Simulation summary

Q: What does r2SCAN meta-GGA give for Cu3Ge4La2Pt [P-4m2, tetragonal]?
A: The Im ε_inter at ħω = 3 eV is 11 and the Im ε_inter at ħω = 5 eV is 7.7.

Q: What does r2SCAN meta-GGA give for RbTi5O8 [C2/m] (remark: the magnetic order is undecided)?
A: The net magnetization is 0.07 μ_B/atom.

Task: estimate the HSE12 result for PdTa2 [I4/mcm, tetragonal].
Answer: D(E) averaged from about 0.2 eV below to about 0.2 eV above EF 0.620 states/eV per atom

Task: estimate the r2SCAN meta-GGA result for Lu2MoO6 [I41/acd, tetragonal].
Answer: E_above_hull 23 meV per atom, cohesive energy Ec 6.62 eV/atom and density ρ 8.16 g/cm^3

Task: estimate the r2SCAN meta-GGA result for LaMg2Ni9 [R-3m, rhombohedral] (elements: metals).
Answer: lowest antisite pair formation energy 0.81 eV

Q: What does r2SCAN+rVV10 give for GeIrSr [P4/nmm, tetragonal]?
A: The average interband dielectric loss factor ε″ over the 800–2500 nm band is 12.

Q: What does r2SCAN+rVV10 give for tetragonal IrO2(110)/cubic ThN(111)?
A: The work of separation (WoS) is 6.02 J/m², the smallest cross-interface atomic separation is 2.23 Å and the contact potential difference is 2.33 eV.

Task: estimate the G0W0 with spin-orbit coupling result for BiSe2 [C2/m, monoclinic].
Answer: calculated E_gap 1.11 eV

Q: What does DFT (PBEsol) give for FeLaMnSi2 [I-4m2, tetragonal] (remark: without LO-TO splitting)?
A: The highest optical phonon frequency at Γ is 405 cm^-1.

Task: estimate the r2SCAN meta-GGA result for LaNb3Ga2B4 [C2/c].
Answer: density ρ 6.73 g/cm^3, formation energy ΔEcp relative to the most competing phases 64 meV per atom, cohesive energy Ec 6.13 eV/atom and electronic density of states at the Fermi level N(EF) 0.36 per eV per atom

In experiments on Bi4Ge3O12 (I-43d), the refractive index is 2.15 (undoped).
Task: estimate the r2SCAN meta-GGA result for eulytine-type Bi4Ge3O12.
Answer: Kurtz–Perry effective second-harmonic generation coefficient dKP 1.58 pm/V, largest nonlinear optical coefficient d with fundamental and second harmonic polarised in the same direction 2.16 pm/V, n 2.051 and Miller's delta 0.048 pm/V

Task: estimate the r2SCAN with HSE06 band edges result for Cl on S's site in BiRhS [P213] (in the growth that favours it most) (remark: further charges may be stable).
Answer: midgap formation energy 0.62 eV

Task: estimate the r2SCAN meta-GGA result for AuFr [Fm-3m, cubic].
Answer: density ρ 6.97 g/cm^3 and formation energy ΔEcp relative to the most competing phases 63 meV per atom

Task: estimate the r2SCAN meta-GGA result for Cu2Pt3 [P-3m1, trigonal].
Answer: Im ε_inter at ħω = 3 eV 11 and Im ε_inter at ħω = 5 eV 5.0

Task: estimate the r2SCAN with HSE06 band edges result for the H_i defect in Pt2Se3Tl [P-3m1, trigonal].
Answer: (+/0) thermodynamic transition level above the valence band edge 0.65 eV and (+/0) thermodynamic transition level below the conduction band edge 0.34 eV

Q: What does r2SCAN meta-GGA give for CuSe2Y [R-3m, rhombohedral]?
A: The volume is 29.0 Å³ per atom.

Q: What does DFT (PBEsol) give for In5GaAs2Sb4 [Pm] (+1% uniaxial strain along [010])?
A: The volume is 25.2 Å³ per atom.

Q: What does r2SCAN + spin-orbit coupling give for holes in Cs3TbF6 [Fm-3m]?
A: The Seebeck coefficient α for a doping density of 1e+18/cm³ at 900 K is 843 uV/K, the Seebeck coefficient α for a doping density of 1e+19/cm³ at 900 K is 645 uV/K, the Seebeck coefficient α for a doping density of 1e+20/cm³ at 900 K is 447 uV/K and the Seebeck coefficient α for a doping density of 1e+21/cm³ at 900 K is 248 uV/K.

Q: What does r2SCAN meta-GGA give for a-Si₀.₈La₀.₀₈Mg₀.₀₆Ti₀.₀₆Ox (remark: a learned potential made the glass)?
A: The formation energy is -2.967 eV/atom.

Task: estimate the r2SCAN+rVV10 result for tetragonal CuInS2(101)/cubic PbS(110).
Answer: work of separation (WoS) 0.809 J/m², smallest cross-interface atomic separation 2.49 Å and interface dipole 1.20 eV

Task: estimate the r2SCAN with HSE06 band edges result for the H_i defect in BeCu2Se4Sn [I-4, tetragonal].
Answer: zero-phonon line for hole capture in charge state -1 0.83 eV, structural relaxation energy after a defect of charge -1 captures a hole 0.15 eV, mean energy of the phonons coupled to hole capture by a centre of charge -1 22 meV, lower-bound Huang-Rhys factor for capture of a hole by the defect with charge -1 6.9, classical NMP hole-capture barrier (initial charge state -1) 0.74 eV and emission peak energy for radiative hole capture in charge state -1 0.68 eV

Task: estimate the N12 result for Br substituting for S (next to 2 Sn and 1 Zr) in ZrSn3S4Se4 [C2/m] (1 in 8) (remark: doubtful: it includes the strain energy of another functional's geometry).
Answer: substitutional energy -0.56 eV

Q: What does r2SCAN+rVV10 and r2SCAN give for Cs5P3Si [Pnma, orthorhombic]?
A: The αe is 3.28, the conduction-band polaron binding energy is 66 meV and the mean energy of the longitudinal polar phonons is 19 meV.

Task: estimate the r2SCAN+U result for F6PdV [P-1, triclinic].
Answer: E_above_hull 0.0 meV per atom and density ρ 4.37 g/cm^3